| Crystal | System | Functional | Remark | Vertical level above valence band (charge +1 to +2) [eV] | Vertical level below conduction band (charge +1 to +2) [eV] |
|---|---|---|---|---|---|
| amorphous Zr2Al2O7 | interstitial B, mean over sites | HSE06 | this method missed its lab check; a learned potential made the glass | 1.40 | 3.92 |